According to RPBE, cubic KTaO3 has a K0 of 175 GPa. Measurements on KTaO3 (Pm-3m) find a bulk modulus of 230 GPa.

At the r2SCAN+rVV10 with HSE06 band edges level, ScRh3(110) on Dy2O3(110) (remark: this method failed a lab check: a barrier's change between two metals on one substrate; 4f levels left out) shows a Schottky barrier height for electrons of 1.47 eV and a Schottky barrier height for holes of 4.02 eV.

At the PET-OMAD-S (machine-learned potential) level, rock-salt YN (Fm-3m) (+3% uniaxial strain along [001]) shows a lowest zone-center optical phonon frequency (negative if imaginary) of 100.7 1/cm.

According to r2SCAN, LaPtAg (Cmcm) has an interband imaginary permittivity ε″ at 3 eV of 13 and an interband imaginary permittivity ε″ at 5 eV of 7.3.